Computed values

InAlCrF6 (space group C2, no. 5) by r2SCAN+U => per-atom electron population of the occupied In(5s) states 1.9, occupied In 5s band center relative to the valence band maximum -2.44 eV, per-atom electron population of the occupied In(5p) states 0.3, occupied In 5p band center relative to the valence band maximum -6.12 eV, per-atom electron population of the occupied Al(3p) states 0.5, occupied Al 3p band center relative to the valence band maximum -7.20 eV
Pd9Sb2Te (space group P4/mmm, no. 123) by r2SCAN => per-atom electron population of the occupied Pd(4d) states 9.4, occupied Pd 4d band centre relative to EF -2.89 eV, per-atom electron population of the occupied Sb(5s) states 1.6, occupied Sb 5s band centre relative to EF -10.12 eV, per-atom electron population of the occupied Sb(5p) states 3.0, occupied Sb 5p band centre relative to EF -5.05 eV